First-principles data

[GGA-PBEsol] BaPb3Se4 (space group Cmmm, No. 65): cell volume V (Z = 2) = 481.1 Å³
[PET-OMat-S (machine-learned potential)] AsPd5Zr (space group P4/mmm, No. 123): unit cell volume = 116.9 Å³, number of atoms in the cell = 7
[r2SCAN meta-GGA] wolframite-type O4ScTa: volume of the unit cell = 139.8 Å³, number of formula units Z = 2
[GGA-PBEsol] Ba2MgAl2As4 (space group C2/m): conventional cell volume (18 atoms) = 448.0 Å³
[r2SCAN meta-GGA] AlC2GaTi3 (space group R3m, No. 160): cell volume V (hexagonal axes) = 273.6 Å³, number of atoms in the cell = 21
[GFN1-xTB (tight binding)] NbW7 (space group Im-3m, No. 229): volume of the unit cell (Z = 2) = 266.8 Å³
[r2SCAN+rVV10] MgSe2Tl2 (space group P-3m1, No. 164): unit cell volume (5 atoms) = 136.0 Å³, volume per atom = 27.19 Å³
[r2SCAN+rVV10] Rb3NaNp2Te6 (space group C2/m): volume of the unit cell = 909.1 Å³, number of formula units Z = 2
[PET-OMAD-S (machine-learned potential)] CaSn2S3 (space group I4/mmm): unit cell volume = 280.7 Å³, number of formula units Z = 2
[PET-OMat-S (machine-learned potential)] Ca4Sn2Te3Se3 (space group C2/m): unit-cell volume = 724.2 Å³, number of atoms in the cell = 24, volume per atom = 30.17 Å³
[GGA-PBEsol] Sc2GeSiO7 (space group Cm): conventional cell volume = 262.8 Å³, number of atoms in the cell = 22
[DFT-LDA] STeW (space group P-3m1, No. 164): cell volume (6 atoms) = 122.1 Å³
[r2SCAN meta-GGA] CoGaY (space group Pnma, No. 62): volume of the unit cell (Z = 4) = 218.3 Å³
[GGA-PBEsol] Na2MgBr2Cl2 (space group I4/mmm): conventional cell volume (14 atoms) = 359.7 Å³
[GGA-PBEsol] VAu2 (space group C2/m): unit cell volume (Z = 4) = 188.0 Å³
[DFT-LDA] CoOsSb4 (space group P2/m, No. 10): unit cell volume = 120.8 Å³, number of formula units Z = 1
[r2SCAN meta-GGA] AgAl2 (space group Fm-3m, No. 225): volume of the unit cell = 221.2 Å³, number of formula units Z = 4
[r2SCAN+SOC] AuBaGa2 (space group Cmcm, No. 63): unit cell volume (16 atoms) = 394.6 Å³
[MACE-MPA-0 (machine-learned potential)] SnSi7 (space group P-43m): volume of the unit cell (8 atoms) = 177.8 Å³, volume per atom = 22.22 Å³
[rev-vdW-DF2] Cd5ZnSeS3Te2 (space group Cm): conventional cell volume = 691.9 Å³, number of atoms in the cell = 24
[r2SCAN meta-GGA] AuCN (space group P6mm, No. 183): unit cell volume = 52.17 Å³, number of formula units Z = 1
[DFT-LDA] InSb2ScSe2Te4 (space group Pm, No. 6): unit-cell volume = 282.2 Å³, number of atoms in the cell = 10
[SevenNet-0+D3(BJ) (machine-learned potential)] rock-salt CsF: unit-cell volume (Z = 4) = 220.4 Å³
[r2SCAN+rVV10] In2S3 (space group Cm, No. 8): cell volume = 227.5 Å³, number of formula units Z = 2